When AgCu2InBi2 [P-4m2] is calculated with r²SCAN-L, the density of electronic states g(E) within roughly 0.4 eV on either side of the Fermi level is 0.382 states/eV per atom.
We ran GGA-PBEsol on a neutral O vacancy (site 1 of 4) in Ag3As2O8 [P-1] (26-atom cell) and found that its density of electronic states g(E) within roughly 0.4 eV on either side of the Fermi level is 0.340 states/eV per atom.
When the Ca_Sr defect in Ga₄Ir₂RuSr [No. 166] (1 out of 4) is calculated with HSE06 hybrid DFT, the density of electronic states g(E) within roughly 0.4 eV on either side of the Fermi level is 0.283 states/eV per atom.
We ran HSE06 hybrid DFT on Mn substituting for Nb (4-fold site) in Nb5Si3 [Fmmm] (1 in 20) and found that its density of electronic states g(E) within roughly 0.4 eV on either side of the Fermi level is 0.311 states/eV per atom, its spin polarisation in the vicinity of the Fermi level is 12.40 %, its total magnetization of the cell is 3.202 Bohr magnetons and its maximum local spin moment is 3.641 Bohr magnetons.
When the neutral V_Hf defect in AlCCrHf [No. 187] (cell size N_atoms = 32) is calculated with r2SCAN meta-GGA, the density of electronic states g(E) within roughly 0.4 eV on either side of the Fermi level is 0.471 states/eV per atom, the spin polarisation in the vicinity of the Fermi level is 14.10 %, the total magnetization of the cell is 14.1 Bohr magnetons and the maximum local spin moment is 2.108 Bohr magnetons.
We ran GGA-PBEsol on Ti2Ir2CoCuAl2 [P-4m2] (spins up-up-down) and found that its density of electronic states g(E) within roughly 0.4 eV on either side of the Fermi level is 0.579 states/eV per atom, its spin polarisation in the vicinity of the Fermi level is 5.98 %, its maximum local spin moment is 0.998 Bohr magnetons and its E − E(parallel-spin start) is 19.44 meV per Co atom.
When ZrMoSe4 [Pmmn] is calculated with vdW-DF2, the density of electronic states g(E) within roughly 0.4 eV on either side of the Fermi level is 0.613 states/eV per atom.
When Mo₂Se₅Te₃VW [No. 6] is calculated with r²SCAN+rVV10 (remark: doubtful: the average over energy may be far from the value at the Fermi level itself, and can even change the other way), the density of electronic states g(E) within roughly 0.4 eV on either side of the Fermi level is 0.399 states/eV per atom.
When FeGa2 [Pmmm] is calculated with GGA-PBEsol, the density of electronic states g(E) within roughly 0.4 eV on either side of the Fermi level is 0.639 states/eV per atom, the arithmetic mean of the Voigt and Reuss shear moduli is 66.59 GPa, the Hill-averaged Young's modulus is 169.2 GPa, the largest normal-mode wavenumber at the simulation cell's Brillouin-zone center is 334.7 cm⁻¹, the maximum local spin moment is 0.896 Bohr magnetons and the Poisson's ratio νH in the Hill approximation is 0.271.
When PtAu11Sn12Sb12 [R3] is calculated with HISS, the density of electronic states g(E) within roughly 0.4 eV on either side of the Fermi level is 0.392 states/eV per atom.
When the Nb_Zr defect in N₂TeZr₂ [No. 164] (1 out of 12) is calculated with HSE06 hybrid DFT, the density of electronic states g(E) within roughly 0.4 eV on either side of the Fermi level is 0.108 states/eV per atom.
When the Zn_Pd defect (site 1 of 2) in Co₃Pd₂Pt [No. 156] (12.5% Zn substitution) is calculated with GGA-PBEsol, the density of electronic states g(E) within roughly 0.4 eV on either side of the Fermi level is 1.017 states/eV per atom, the spin polarisation in the vicinity of the Fermi level is -60.68 %, the total magnetization of the cell is 24.04 Bohr magnetons and the maximum local spin moment is 1.926 Bohr magnetons.
When Au₅Cu₂InSn₈ [No. 2] is calculated with GGA-PBEsol, the density of electronic states g(E) within roughly 0.4 eV on either side of the Fermi level is 0.378 states/eV per atom.
We ran optPBE-vdW on the Cu_Rh defect in HfRh₂Zn [No. 225] (1 out of 16) and found that its density of electronic states g(E) within roughly 0.4 eV on either side of the Fermi level is 0.394 states/eV per atom.
When Si4Sn3Ge [P-43m] is calculated with r2SCAN meta-GGA, the density of electronic states g(E) within roughly 0.4 eV on either side of the Fermi level is 0.019 states/eV per atom.
When C₂SnTi₃ MAX phase [No. 194] is calculated with SCAN+rVV10, the density of electronic states g(E) within roughly 0.4 eV on either side of the Fermi level is 0.315 states/eV per atom.